First-principles data

DFT-r2SCAN predicts that RhPt3Ga (Cmcm) has a resistivity times mean free path along worst axis of 46.8 ×10⁻¹⁶ Ω m².
r2SCAN+U gives CoGaTeO6 (P42nm) a density of 6.52 g/cm³ and a formation energy with spin-orbit coupling of -1.467 eV/atom.
r2SCAN+rVV10 gives InSbBr6 (C2) a volume of 32.3 Å³ per atom.
r2SCAN+rVV10 gives Na3NdBr6 (R3) an energy of formation of -1.92 eV per atom.
r2SCAN with HSE06 band edges predicts that interstitial O in tetragonal SrZrO3 (I4/mcm) (in the growth that favours it most) (remark: further charges may be stable; The perfect crystal gains by a distortion that a defect or a carrier set off in another calculation, so it is probably unstable at 0 K, and these numbers are for the undistorted form) has a formation energy with Fermi level at valence band top (charge +1) of 1.70 eV, a formation energy with Fermi level at valence band top (charge 0) of 1.77 eV, a formation energy with Fermi level at valence band top (charge -1) of 4.21 eV and a formation energy with Fermi level at valence band top (charge -2) of 6.53 eV.
GAM gives SrSc2Te4 (P2/m) a computed band gap of 0.43 eV.
r2SCAN+rVV10 gives CsLi2BiI6 (R-3) a distance to the next valence band of 0.04 eV.
DFT-r2SCAN gives omega-phase zirconium (temp. 600 K) (remark: metallic, and in good metals electrons carry most of the heat; by r2SCAN, their part is 18 W/(m K) at 300 K; the lattice part leaves out scattering by electrons, so may be too high) a lattice thermal conductivity (a) of 4.1 W/(m K), a lattice thermal conductivity (b) of 4.1 W/(m K) and a lattice thermal conductivity (c) of 8.7 W/(m K).
DFT-HSE06 gives Mg3Ga2S6 (R3) a computed band gap of 3.19 eV.
r2SCAN+rVV10 gives Rb4NpPu3S8 (R-3m) a site moments (Np) of 3.64 μB and a site moments (Pu) of 4.77 μB.
r2SCAN with HSE06 band edges predicts that Sr-site Li (LiSr) in Sr4Nb2O9 (P63/m) (Wyckoff position 4f (1/3, 2/3, 0.14), most favorable growth conditions for the defect) (remark: further charges may be stable) has a formation energy with Fermi level at valence band top (charge +1) of 0.94 eV, a formation energy with Fermi level at valence band top (charge 0) of 2.19 eV and a formation energy with Fermi level at valence band top (charge -1) of 3.28 eV.
DFT-r2SCAN gives Sr7CaPt2O12 (R32) an elastic constant (C11) of 172 GPa, an elastic constant (C12) of 72.5 GPa, an elastic constant (C13) of 66.8 GPa, an elastic constant (C33) of 229 GPa, an elastic constant (C44) of 64.0 GPa and an elastic constant (C14) of 7.1 GPa.
DFT-HSE06 predicts that PaU2S6 (Immm) has a computed least direct gap of 0.86 eV.
DFT-r2SCAN predicts that Cu3Nb2O8 (P-1) has a net moment of 0.00 μB per atom.
r2SCAN+rVV10 predicts that RbEuGaTe3 (Cmcm) has a sizes of spin moments (with spin-orbit coupling, Eu) of 6.78 μB.
TASK gives Al2B3N4P (Imm2) (remark: doubtful) a hole mass (harmonic mean over directions) of 0.385 m_e.
r2SCAN+rVV10 gives melt-quenched amorphous niobium titanium oxide (Nb0.5Ti0.5O2.25) (remark: a learned potential made the glass; this method failed its lab check; its conductivities tend to be low) a Allen-Feldman thermal conductivity at 300 K of 0.962 W/(m K) and a thermal diffusivity at 300 K of 0.402 mm²/s.
r2SCAN+rVV10 gives CaY2S4 (Fd-3m) a rms displacement along one axis at 298 K (Ca) of 0.114 Å, a rms displacement along one axis at 298 K (Y) of 0.108 Å and a rms displacement along one axis at 298 K (S) of 0.110 Å.
DFT-r2SCAN gives Cd4Al (Immm) (remark: doubtful: two programs disagree under PBEsol) a mean distance to the nearest neighbour of 2.972 Å.
DFT-r2SCAN predicts that Ta3Nb4 (I4/mmm) has a colour CIELAB (L*) of 74, a colour CIELAB (a*) of 3, a colour CIELAB (b*) of -4 and a colour CIELAB (C*) of 5.
DFT-r2SCAN predicts that Al-site Ni (NiAl) (8-fold site) in Pd5Al3 (Pbam) (sublattice concentration 1/12) has a substitution energy of 1.75 eV.
DFT-r2SCAN predicts that BaAlIrO6 (P312) (remark: without LO-TO splitting) has a top optical phonon of 754 cm⁻¹.
r2SCAN+rVV10 gives Cr5Si3 (I4/mcm) a spin moment of Cr of 2.27 μB and a spin moment of Si of 0.01 μB.
optB86b-vdW gives zinc-blende scandium mononitride (F-43m) a shear modulus (Hill average) of 43.34 GPa, a Young's modulus (Hill average) of 118.3 GPa, an elastic constant C11 of 175.0 GPa, an elastic constant C12 of 131.7 GPa, an elastic constant C44 of 68.72 GPa and a Poisson's ratio (Hill average) of 0.365.